Calculated properties

r²SCAN run on CaZr4(PO4)6 (space group R-3) finished: elastic constant (C11) = 151 GPa, elastic constant (C12) = 52.6 GPa, elastic constant (C13) = 76.1 GPa, elastic constant (C33) = 127 GPa, elastic constant (C44) = 56.6 GPa, elastic constant (C14) = -9.5 GPa